First-principles data

Formula, Space group, Theory, Result
zinc blende ZnS, -, r2SCAN+D3(BJ), unit cell volume 154.1 Å³; number of formula units Z 4; volume per atom 19.27 Å³
Lu4S4TeSe, C2/m, HISS+SOC, unit cell volume (20 atoms) 542.9 Å³
CsCeF6, P42/m, DFT-r2SCAN, unit cell volume (16 atoms) 335.4 Å³
monoclinic GeSb, C2/m, r2SCAN+rVV10, unit cell volume 676.6 Å³; number of atoms in the cell 24; volume per atom 28.19 Å³
orthorhombic MgZn₃Se₃Te, Pmm2, PET-OMAD-S (machine-learned potential), unit cell volume (8 atoms) 197.5 Å³
monoclinic Zn₂ZrF₈, C2/m, DFT-PBEsol, unit cell volume (Z = 2) 279.5 Å³
Ti2GaAl, P4/mmm, DFT-r2SCAN, unit cell volume 62.84 Å³; number of formula units Z 1; volume per atom 15.71 Å³
orthorhombic LaTeCl, Pmmn, r2SCAN+rVV10, unit cell volume 223.1 Å³; number of formula units Z 2; volume per atom 37.19 Å³